Computed values

| crystal | symmetry | theory | remark | energy of mixing from RuBi2 and RuPb2 in the Pnnm structure [meV/atom] |
|---|---|---|---|---|
| RuBiPb | Fdd2 | WC | doubtful: the cell and its end members may not have kept one structure | 42.57 |